First-principles data

PBE0 predicts that a sulfur–lutetium defect pair (S_O–Lu_Hf) in m-HfO2 (remark: a level of Lu_Hf–S_O may be missing) has a (+/3+) level relative to the valence band maximum of 2.08 eV and a (−/+) level relative to the valence band maximum of 2.69 eV.